## CoBrCl (Pmm2)
DFT-PBE results
density: 3.15 g/cm³
energy above competing phases: -13 meV/atom
cohesive energy: 3.10 eV/atom

## (As4S4)2(SCl2) (P1)
r²SCAN+D4 results
density: 3.13 g/cm³
energy above competing phases: 111 meV/atom

## RuCuBe2 (P4/mmm, no. 123)
DFT-PBEsol results
density: 7.49 g/cm³
states at Fermi level: 0.44 per eV per atom

## dicalcium aluminate (Ima2, no. 46)
DFT-PBE results
density: 3.41 g/cm³
energy above competing phases: 21 meV/atom
cohesive energy: 5.93 eV/atom
experiment: density 3.481 g/cm³ (X-ray density)

## GaAl2P3 (P3m1, no. 156)
DFT-PBEsol results
density: 2.945 g/cm³
mean distance to the nearest neighbour: 2.363 Å
lattice constant a: 3.862 Å
lattice constant c: 9.458 Å
mean distance from the Al site to its 4 nearest neighbours: 2.366 Å

## LiCoAs (P4/nmm, no. 129)
DFT-r2SCAN results
density: 5.56 g/cm³

## LiBe2AlTe4 (I-4, no. 82)
r²SCAN+rVV10 results
density: 4.58 g/cm³
energy above competing phases: 34 meV/atom
cohesive energy: 3.50 eV/atom

## ordered Ge0.5Si0.5F4 (P-43m, no. 215)
r²SCAN+D4 results
density: 2.78 g/cm³
energy above competing phases: 7 meV/atom

## A15 Nb3Ga
DFT-r2SCAN results
density: 8.42 g/cm³
energy above competing phases: 44 meV/atom
states at Fermi level: 1.51 per eV per atom

## Ba2PI (P-3m1, no. 164)
r²SCAN+rVV10 results
density: 4.54 g/cm³
energy above competing phases: 39 meV/atom
cohesive energy: 4.03 eV/atom
experiment: Ba2PI (anti-α-NaFeO2 type, R-3m): density 4.48 g/cm³

## CsCd2Se3 (P21, no. 4)
r²SCAN+rVV10 results
density: 5.10 g/cm³
energy above competing phases: 50 meV/atom
cohesive energy: 2.79 eV/atom

## Y2Bi2Te3 (R-3m, no. 166)
r²SCAN+D4 results
density: 6.54 g/cm³
energy above competing phases: 70 meV/atom
states at Fermi level: 0.23 per eV per atom

## ZnIn2 (Fm-3m, no. 225)
DFT-PBEsol results
density: 7.125 g/cm³
mean distance to the nearest neighbour: 2.816 Å
lattice constant a: 6.503 Å
mean distance from the Zn site to its 8 nearest neighbours: 2.816 Å

## Cs2NaVS4 (Fddd)
r²SCAN+rVV10 results
density: 2.96 g/cm³
energy above competing phases: 47 meV/atom
cohesive energy: 3.84 eV/atom

## lead(IV) sulfide (I4/mcm, no. 140)
DFT-r2SCAN results
density: 6.30 g/cm³
energy above competing phases: 45 meV/atom
cohesive energy: 3.31 eV/atom

## Li2AuBi (Cmcm, no. 63)
DFT-r2SCAN results
density: 8.22 g/cm³
cohesive energy: 2.68 eV/atom
states at Fermi level: 0.04 per eV per atom